{"formula": "graphite (C)", "sg": "P6₃/mmc, hexagonal", "case": "dilute B_C", "xc": "r2SCAN+rVV10", "solution energy referenced to the solute's elemental chemical potential [eV]": 1.03, "dissolution energy at saturation [eV]": 1.19, "solute misfit volume [Å³ per solute atom]": 4.1, "strongest solute–vacancy binding energy among neighboring sites [eV]": 2.66}
{"formula": "cubic ErMnNi₄", "sg": "F4̄3m, cubic", "case": "isolated Sc solute atom", "xc": "r²SCAN", "remark": "it replaces Er; with a chemical potential of -1.14 eV for the replaced atom", "solution energy referenced to the solute's elemental chemical potential [eV]": -1.19}
{"formula": "TaNiB2", "sg": "Pnma", "case": "dilute Te solute", "xc": "r²SCAN", "remark": "it replaces Ta; with a chemical potential of -1.97 eV for the replaced atom", "solution energy referenced to the solute's elemental chemical potential [eV]": 5.67}
{"formula": "orthorhombic Ti₃SiN", "sg": "Cmcm, orthorhombic", "case": "isolated Sn solute atom", "xc": "r²SCAN", "remark": "it replaces Si; with a chemical potential of -2.0 eV for the replaced atom", "solution energy referenced to the solute's elemental chemical potential [eV]": -0.39}
{"formula": "orthorhombic Ni₂Si", "sg": "Pnma, orthorhombic", "case": "isolated Ga solute atom", "xc": "r²SCAN", "remark": "it replaces Si; with a chemical potential of -1.27 eV for the replaced atom", "solution energy referenced to the solute's elemental chemical potential [eV]": -0.80}
{"formula": "hexagonal TaGe₂", "sg": "P6₂22, hexagonal", "case": "isolated Ag solute atom", "xc": "r²SCAN", "remark": "it replaces Ge; with a chemical potential of 0.0 eV for the replaced atom", "solution energy referenced to the solute's elemental chemical potential [eV]": 0.90}
{"formula": "cubic ScAg₂Al", "sg": "Fm3̄m, cubic", "case": "isolated Sn solute atom", "xc": "r²SCAN", "remark": "it replaces Al; with a chemical potential of -0.43 eV for the replaced atom", "solution energy referenced to the solute's elemental chemical potential [eV]": -0.44}
{"formula": "rhombohedral Y₃Ag₂Al₇", "sg": "R3̄m, rhombohedral", "case": "isolated In solute atom", "xc": "r²SCAN", "remark": "it replaces Al; with a chemical potential of -0.44 eV for the replaced atom", "solution energy referenced to the solute's elemental chemical potential [eV]": -0.08}
{"formula": "Cr3Ge", "sg": "Pm-3n", "case": "dilute B solute on Ge's site", "xc": "r²SCAN", "remark": "with a chemical potential of -0.03 eV for the replaced atom", "solution energy referenced to the solute's elemental chemical potential [eV]": 0.87}
{"formula": "Y5Ru2", "sg": "C2/c", "case": "dilute Se solute", "xc": "r²SCAN", "remark": "it replaces Ru; with a chemical potential of -0.91 eV for the replaced atom", "solution energy referenced to the solute's elemental chemical potential [eV]": -3.47}
{"formula": "orthorhombic MnB₄", "sg": "Pnnm, orthorhombic", "case": "isolated Al solute atom", "xc": "r²SCAN", "remark": "it replaces Mn; with a chemical potential of -1.18 eV for the replaced atom", "solution energy referenced to the solute's elemental chemical potential [eV]": 1.94}
{"formula": "orthorhombic NbVP", "sg": "Pnma, orthorhombic", "case": "isolated Cu solute atom", "xc": "r²SCAN", "remark": "it replaces P; with a chemical potential of -2.75 eV for the replaced atom", "solution energy referenced to the solute's elemental chemical potential [eV]": -0.40}
{"formula": "orthorhombic YCu₂", "sg": "Imma, orthorhombic", "case": "isolated Ba solute atom", "xc": "r²SCAN", "remark": "it replaces Y; with a chemical potential of -0.45 eV for the replaced atom", "solution energy referenced to the solute's elemental chemical potential [eV]": 1.14}
{"formula": "delta-WN", "sg": "P-6m2", "case": "dilute Sr solute on W's site", "xc": "r²SCAN", "remark": "with a chemical potential of 0.0 eV for the replaced atom", "solution energy referenced to the solute's elemental chemical potential [eV]": -0.25}
{"formula": "tetragonal HfNi₄P₂", "sg": "P4₂/mnm, tetragonal", "case": "isolated Te solute atom", "xc": "r²SCAN", "remark": "it replaces P; with a chemical potential of -1.81 eV for the replaced atom", "solution energy referenced to the solute's elemental chemical potential [eV]": 1.12}
{"formula": "C14 Laves phase TaFe₂", "case": "isolated Si solute atom", "xc": "r²SCAN", "remark": "it replaces Fe; with a chemical potential of -0.05 eV for the replaced atom", "solution energy referenced to the solute's elemental chemical potential [eV]": -1.68}